First-principles data

Ba2La2NiAs4 in Pmmn
functional: DFT (r2SCAN)
unit cell volume (Z = 2): 546.5 Å³
volume per atom: 30.36 Å³

HfVO3 in Cmcm
functional: r²SCAN+U
unit cell volume (20 atoms): 225.6 Å³

LiCaCuAl in F-43m, no. 216
functional: DFT (PBEsol)
unit cell volume (Z = 4): 284.4 Å³
volume per atom: 17.78 Å³

Ti$_6$HfNb$_2$In$_3$ in Cmmm, no. 65
functional: DFT (r2SCAN)
unit cell volume: 448.2 Å³
number of formula units Z: 2
volume per atom: 18.67 Å³

TiCoGe in Pnma, no. 62
functional: DFT (r2SCAN)
unit cell volume (12 atoms): 164.4 Å³

La2Th in R-3m
functional: DFT (r2SCAN)
unit cell volume (hexagonal axes, 9 atoms): 319.9 Å³
volume per atom: 35.55 Å³

Br3 Cd1 Cl3 Rb1 Sb1 in P1
functional: DFT (PBEsol)
unit cell volume: 311.3 Å³
number of formula units Z: 1

Ti$_2$Te$_2$O$_5$F$_5$ in P2$_1$/m, no. 11
functional: r²SCAN+U+rVV10
unit cell volume (Z = 4): 782.9 Å³